We ran DFT (r2SCAN) on HfZrN2 (Pmmn, orthorhombic) and found that its unit cell volume is 94.33 Å³, its number of formula units Z is 2 and its volume per atom is 11.79 Å³. When chalcopyrite MgGeSb2 is calculated with r²SCAN+rVV10, the unit cell volume (16 atoms) is 496.6 Å³. When CuIn2 (Fm-3m, cubic) is calculated with DFT (r2SCAN), the unit cell volume is 250.0 Å³ and the number of formula units Z is 4. We ran DFT (r2SCAN) on NiCu7 (R-3m, rhombohedral) and found that its unit cell volume (hexagonal axes) is 270.5 Å³ and its number of formula units Z is 3. When TaNbW6 (Imm2, orthorhombic) is calculated with DFT (PBEsol), the unit cell volume (16 atoms) is 257.1 Å³. We ran N12 on BaCu2InSe2S2 (Fmm2, orthorhombic) and found that its unit cell volume (32 atoms) is 742.9 Å³. When W2Mo2S3Se5 (P3m1) is calculated with PBE+D3(BJ), the unit cell volume is 225.3 Å³ and the number of atoms in the cell is 12. We ran r²SCAN+U on Mg3Ni(O2)4 (R-3, rhombohedral) and found that its unit cell volume (hexagonal axes) is 336.2 Å³, its number of formula units Z is 3 and its volume per atom is 9.340 Å³. When gold monosulfide (Fm-3m, cubic) is calculated with rev-vdW-DF2, the unit cell volume is 143.5 Å³ and the number of atoms in the cell is 8. We ran MACE-MPA-0 (machine-learned potential) on GdMn2Sb2 (P-3m1, trigonal) and found that its unit cell volume (5 atoms) is 122.3 Å³. When Nb9Pd (R-3m) is calculated with r²SCAN+rVV10, the unit cell volume (hexagonal axes) is 525.3 Å³ and the number of atoms in the cell is 30. When Rh2SbSe8 (P-1, triclinic) is calculated with PET-OMAD-S (machine-learned potential), the unit cell volume (Z = 1) is 231.2 Å³. When RbBrF (I4/mmm, tetragonal) is calculated with HISS, the unit cell volume (12 atoms) is 324.1 Å³. When BaB6 (Pm-3m) is calculated with DFT (PBEsol), the unit cell volume (7 atoms) is 76.34 Å³. We ran DFT (r2SCAN) on infinite-layer BaFeO2 and found that its unit cell volume is 62.40 Å³ and its number of atoms in the cell is 4. We ran DFT (r2SCAN) on MgCdSe2 (P3m1, trigonal) and found that its unit cell volume is 110.2 Å³, its number of formula units Z is 1 and its volume per atom is 27.55 Å³. When TaW2Mo (Imm2, orthorhombic) is calculated with DFT (PBEsol), the unit cell volume is 128.0 Å³, the number of atoms in the cell is 8 and the volume per atom is 16.00 Å³. When bismuth selenide iodide (P2_1/m, monoclinic) is calculated with SevenNet-l3i5+D3(BJ) (machine-learned potential), the unit cell volume is 208.4 Å³ and the number of formula units Z is 2. When Hf2CuGe2 (P4/mbm) is calculated with DFT (r2SCAN), the unit cell volume (10 atoms) is 169.0 Å³ and the volume per atom is 16.90 Å³. We ran DFT (LDA) on Sn3CdO4 (P4mm) and found that its unit cell volume (8 atoms) is 129.2 Å³. We ran DFT (r2SCAN) on Ru4Zn2Si3 (R-3m) and found that its unit cell volume (hexagonal axes, Z = 3) is 370.2 Å³. When In4AsSb3 (Amm2, orthorhombic) is calculated with DFT (LDA), the unit cell volume is 514.9 Å³, the number of formula units Z is 2 and the volume per atom is 32.18 Å³. We ran DFT (r2SCAN) on ScZrTiOs3 (P6_3mc, hexagonal) and found that its unit cell volume (12 atoms) is 202.8 Å³ and its volume per atom is 16.90 Å³. We ran r²SCAN+rVV10 on Rh2NbIn (I4/mmm, tetragonal) and found that its unit cell volume (Z = 2) is 127.0 Å³.